Computed values

LiAlSn2F12 (R-3); r²SCAN; bulk elastic modulus: 31 GPa
CuGaSeS (Cc); GGA-PBEsol; bulk elastic modulus: 79 GPa
TiTaC2 (P4/mmm); r²SCAN; bulk elastic modulus: 305 GPa
Ti3V10O16 (Pm-3n); r2SCAN+U; bulk elastic modulus: 178 GPa
LaBiO2S (P3m1); r²SCAN; bulk elastic modulus: 104 GPa
ZrNbSi (Pnma); r²SCAN; bulk elastic modulus: 160 GPa
Sc2Cu2Zn15 (R-3m); r²SCAN; bulk elastic modulus: 103 GPa
Ti4GeSi7 (I212121); r²SCAN; bulk elastic modulus: 146 GPa